{"compound": "Zr₈Ir₅RhPd₂", "space_group": "Cm, monoclinic", "method": "PET-OMat-S (machine-learned potential)", "lowest optical phonon at the zone centre (negative if imaginary) [cm⁻¹]": 69.10}
{"compound": "AlPt2Si2", "space_group": "C2/m", "method": "HSE06", "lowest optical phonon at the zone centre (negative if imaginary) [cm⁻¹]": 49.87}
{"compound": "Sn₂S₂SeTe", "space_group": "P3m1, trigonal", "system": "+1% uniaxial strain along [1-100]", "method": "rVV10", "lowest optical phonon at the zone centre (negative if imaginary) [cm⁻¹]": 24.17}
{"compound": "Li₂LaAlO₄", "space_group": "I-42m, tetragonal", "method": "MACE-MPA-0 (machine-learned potential)", "lowest optical phonon at the zone centre (negative if imaginary) [cm⁻¹]": 153.4}